{"compound": "film of Al(110) (Fm-3m) on Sr2PdO3(001) (Immm)", "method": "r2SCAN+rVV10", "remark": "this method failed a lab check: work of separation", "work per unit area to separate the interface into two free surfaces [J m⁻²]": 1.74}
{"compound": "Ba2YWO6", "space_group": "P42/m, #84", "method": "r2SCAN+U", "local magnetic moment on W [Bohr magnetons]": 0.43}